DFT results

* non-crystalline Si–Al–Ti–O (23.6 at.% Si, 5.5 at.% Al, 5.1 at.% Ti and 65.8 at.% O): r²SCAN+rVV10 (remark: a learned potential made the glass) harmonic phonon specific heat at 100 K 0.262 J/g·K, harmonic phonon specific heat at 150 K 0.411 J/g·K, harmonic phonon specific heat at 200 K 0.537 J/g·K, harmonic phonon specific heat at 250 K 0.641 J/g·K, harmonic phonon specific heat at room temperature 0.728 J/g·K, harmonic phonon specific heat at 400 K 0.858 J/g·K
* a-FeCoZr (atomic ratio Fe:Co:Zr = 62:26:12): r2SCAN (remark: a learned potential made the glass; some cells are partly ordered) harmonic phonon specific heat at 100 K 0.235 J/g·K, harmonic phonon specific heat at 150 K 0.311 J/g·K, harmonic phonon specific heat at 200 K 0.348 J/g·K, harmonic phonon specific heat at 250 K 0.368 J/g·K, harmonic phonon specific heat at room temperature 0.380 J/g·K, harmonic phonon specific heat at 400 K 0.393 J/g·K
* a-CoSiBP (atomic ratio Co:Si:B:P = 70:13:12:5): r2SCAN (remark: a learned potential made the glass) harmonic phonon specific heat at 100 K 0.227 J/g·K, harmonic phonon specific heat at 150 K 0.329 J/g·K, harmonic phonon specific heat at 200 K 0.390 J/g·K, harmonic phonon specific heat at 250 K 0.428 J/g·K, harmonic phonon specific heat at room temperature 0.453 J/g·K, harmonic phonon specific heat at 400 K 0.481 J/g·K
* amorphous Sb59Te41: r²SCAN+rVV10 (remark: a learned potential made the glass) harmonic phonon specific heat at 100 K 0.170 J/g·K, harmonic phonon specific heat at 150 K 0.186 J/g·K, harmonic phonon specific heat at 200 K 0.192 J/g·K, harmonic phonon specific heat at 250 K 0.195 J/g·K, harmonic phonon specific heat at room temperature 0.197 J/g·K, harmonic phonon specific heat at 400 K 0.199 J/g·K
* non-crystalline GeSiTeSe (atomic ratio Ge:Si:Te:Se = 27:24:23:26): r²SCAN+rVV10 (remark: a learned potential made the glass) harmonic phonon specific heat at 500 K 0.317 J/g·K, harmonic phonon specific heat at 600 K 0.320 J/g·K
* non-crystalline SiN:H (30 at.% Si, 30 at.% N and 40 at.% H, 2.188 g/cm3): r²SCAN+rVV10 (remark: a learned potential made the glass) harmonic phonon specific heat at 100 K 0.244 J/g·K, harmonic phonon specific heat at 150 K 0.412 J/g·K, harmonic phonon specific heat at 200 K 0.575 J/g·K, harmonic phonon specific heat at 250 K 0.729 J/g·K, harmonic phonon specific heat at room temperature 0.868 J/g·K, harmonic phonon specific heat at 400 K 1.09 J/g·K
* amorphous Si41B34Ca25 oxide: r²SCAN+rVV10 (remark: a learned potential made the glass) harmonic phonon specific heat at 500 K 0.998 J/g·K, harmonic phonon specific heat at 600 K 1.06 J/g·K
* non-crystalline Zr–La–O (21.4 at.% Zr, 14.3 at.% La and 64.3 at.% O): r²SCAN+rVV10 (remark: a learned potential made the glass) harmonic phonon specific heat at 500 K 0.459 J/g·K, harmonic phonon specific heat at 600 K 0.471 J/g·K